Calculated properties

MnSiO3 in P21/c / BLYP / cell volume (40 atoms) 612.4 Å³ / volume per atom 15.31 Å³
hexagonal LuAgO2 in P63/mmc, hexagonal / PBEsol / volume of the conventional unit cell 122.8 Å³ / number of atoms in the cell 8